Within HSE06, interstitial hydrogen at a graded SiO2/Si(111) interface (incorporated dose: 1.95x10^14 at/cm2) (remark: another sort of site lies lower; energies inside the oxide are probably several eV too high; an idealized interface; this method failed its lab check) is found to have an energy relative to the main interface site (as an interstitial, in the interior of Si) of 0.16 eV, an energy relative to the main interface site (as an interstitial, in the interface) of 0.00 eV, an energy relative to the main interface site (in place of O, in the interface) of -0.84 eV and an energy relative to the main interface site (as an interstitial, in the interior of SiO2) of 0.64 eV.

Within r2SCAN, As in place of Ge or Si at the interface of NiSi0.5Ge0.5(010) on Si0.5Ge0.5(001) (1.62×10¹⁴ per cm²) (remark: a nearly equal site gives another shift; an idealized interface; this method failed its lab check) is found to have an energy relative to the main interface site (in place of Si, in the first atomic layer of NiSi0.5Ge0.5) of 0.07 eV, an energy relative to the main interface site (in place of Ge, in the second atomic layer of NiSi0.5Ge0.5) of 0.06 eV and an energy relative to the main interface site (in place of Ge, in the interior of NiSi0.5Ge0.5) of 0.27 eV.

Co substituting for Pt at the PtSi(001)/Si(001) interface (incorporated dose: 0.84x10^14 at/cm2) was studied in HSE06 (remark: an idealized interface; the same calculation in r2SCAN failed its lab check), where its energy relative to the main interface site (in place of Pt, in the fourth atomic layer of PtSi) equals 0.00 eV and its energy relative to the main interface site (in place of Pt, in the interior of PtSi) equals -0.38 eV.

Ir_Ni substitutional defect at the NiSi0.5Ge0.5(010)/Si0.5Ge0.5(001) heterointerface (incorporated dose: 1.62x10^14 at/cm2) was studied in r2SCAN (remark: an idealized interface; this method failed its lab check), where its energy relative to the main interface site (in place of Si, in the interior of Si0.5Ge0.5) equals 2.01 eV, its energy relative to the main interface site (in place of Ge, in the interior of Si0.5Ge0.5) equals 2.04 eV, its energy relative to the main interface site (in place of Ni, in the second atomic layer of NiSi0.5Ge0.5) equals 0.00 eV, its energy relative to the main interface site (in place of Ni, in the third atomic layer of NiSi0.5Ge0.5) equals 0.24 eV and its energy relative to the main interface site (in place of Ni, in the interior of NiSi0.5Ge0.5) equals 0.32 eV.

Si(001)/TiSi(101) heterointerface with P atoms occupying Si sites (incorporated dose: 1.69x10^14 at/cm2) was studied in HSE06 (remark: an idealized interface; the same calculation in r2SCAN failed its lab check), where its energy relative to the main interface site (in place of Si, in the interior of Si) equals 1.00 eV, its energy relative to the main interface site (in place of Si, in the third atomic layer of Si) equals 0.50 eV, its energy relative to the main interface site (in place of Si, in the first atomic layer of TiSi) equals 0.04 eV, its energy relative to the main interface site (in place of Si, in the second atomic layer of TiSi) equals 0.00 eV and its energy relative to the main interface site (in place of Si, in the interior of TiSi) equals -0.03 eV.

Cl (interstitial) at the boundary between the Si0.5Ge0.5 layer and the underlying Si(001) (incorporated dose: 1.69x10^14 at/cm2) was studied in HSE06 (remark: the alloy is an ordered stand-in), where its energy relative to the main interface site (as an interstitial, in the interior of Si) equals 0.09 eV, its energy relative to the main interface site (as an interstitial, in the interface) equals 0.00 eV and its energy relative to the main interface site (as an interstitial, in the interior of Si0.5Ge0.5) equals 0.02 eV.

Within r2SCAN, an interfacial In_Ge or In_Si defect in the Si0.5Ge0.5/Si(111) heterostructure (incorporated dose: 1.95x10^14 at/cm2) (remark: the alloy is an ordered stand-in) is found to have an energy relative to the main interface site (in place of Ge, in the second atomic layer of Si0.5Ge0.5) of 0.02 eV, an energy relative to the main interface site (in place of Si, in the second atomic layer of Si0.5Ge0.5) of 0.00 eV, an energy relative to the main interface site (in place of Ge, in the interior of Si0.5Ge0.5) of -0.01 eV and an energy relative to the main interface site (in place of Si, in the interior of Si0.5Ge0.5) of -0.04 eV.